DFT results

DFT-r2SCAN run on BaAuIn [P-6m2] finished: daylight through a 10 nm film = 47 %, width of hyperbolic range = 0.00 eV, mean interband ε2 from 800 to 2500 nm = 27
DFT-r2SCAN run on Cu2OSe [Cmcm] finished: daylight through a 10 nm film = 44 %, width of hyperbolic range = 0.23 eV, mean interband ε2 from 800 to 2500 nm = 30
DFT-r2SCAN run on Y4Sc3S8 [C2/m] finished: daylight through a 10 nm film = 88 %, width of hyperbolic range = 0.00 eV, mean interband ε2 from 800 to 2500 nm = 5.1
DFT-r2SCAN run on NH4AgCl3 [P-4m2] finished: daylight through a 10 nm film = 90 %, width of hyperbolic range = 0.00 eV, mean interband ε2 from 800 to 2500 nm = 4.4